Computed values

formula & symmetry & method & result & experimental value \\
\hline
orthorhombic La$_{2}$Mn$_{3}$O$_{9}$ & Cmmm & r²SCAN & D$_{calc}$ 6.06 g/cc; E$_{coh}$ per atom 5.70 eV atom⁻¹ & - \\
orthorhombic CrO$_{2}$ & Pbcn & r²SCAN+U & D$_{calc}$ 4.96 g/cc; ΔE vs. competing phases 35 meV atom⁻¹; DOS(E$_{F}$) 0.21 per eV per atom & CrO2 (P42/mnm): density = 4.8 g/cm³ (powder) \\